First-principles data

compound & symmetry & system & functional & remark & E$_{vac}$ − E$_{CBM}$ [eV] \\
\hline
(010) pyroxene SrCoGe$_2$O$_6$ surface & - & terminated by 2 O, with Sr beneath, from the bulk band edges & r2SCAN+U & - & 3.57 \\
(101) BeZnSi$_2$P$_4$ surface & I-4, No. 82 & terminated by half a layer of Zn, with P beneath, from the bulk band edges & r2SCAN & - & 3.96 \\
(102) BaYFe$_2$O$_5$ surface & P4/mmm, No. 123 & terminated by half a layer of O, with O and O beneath, from the bulk band edges & HSE06 & - & 2.56 \\
(101) chalcopyrite InGaAs$_2$ surface & - & terminated by half a layer of As, with Ga beneath, from the bulk band edges & r2SCAN+rVV10 & - & 4.28 \\
(210) RbBa$_2$(N$_3$)$_5$ surface & P2/c, No. 13 & terminated by 3 N, with 2 N, 3 N and RbBa$_2$N$_3$ beneath, from the bulk band edges & r2SCAN & - & 1.69 \\
(010) In$_4$NP$_2$As surface & Cm, No. 8 & film 4.0 angstroms in thickness & r2SCAN+rVV10 & - & 3.67 \\
(100) Sr$_2$Sb surface & I4/mmm, No. 139 & film 4.9 angstroms in thickness & HSE03 & - & 2.14 \\
(0001) TlTbSe$_2$ surface & R-3m, No. 166 & terminated by half a layer of Tl, with Se beneath, from the bulk band edges & r2SCAN+rVV10 & 4f levels left out & 2.31 \\
SrGe(PO4)2 & C2/m & (100) surface, ending in O over O and P, from the bulk band edges & HSE06 & - & 3.96 \\
(100) cotunnite-type EuCl$_2$ surface & - & Cl-terminated, with Cl beneath, from the bulk band edges & r2SCAN+rVV10 & - & 3.40 \\
Ca4P2O & I4/mmm & (103) surface, ending in half a plane of Ca over P, from the bulk band edges & HSE06 & - & 0.36 \\
(010) Ga$_2$AlBAs$_4$ surface & Cm, No. 8 & film 9.6 angstroms in thickness & optPBE-vdW & - & 4.47 \\
(100) CsCaMnCl$_6$ surface & C2, No. 5 & film 10.4 angstroms in thickness & HSE06 & - & 5.94 \\
CdGe$_5$O$_6$ & - & 2D form & LDA & doubtful & 3.52 \\
(100) Cs$_2$ReO$_3$Cl$_3$ surface & Pnma, No. 62 & Cs-terminated, with O beneath, from the bulk band edges & r2SCAN+rVV10 & - & 3.63 \\
(010) PbSnSSe surface & Cm, No. 8 & film 6.3 angstroms in thickness & LDA & - & 4.21 \\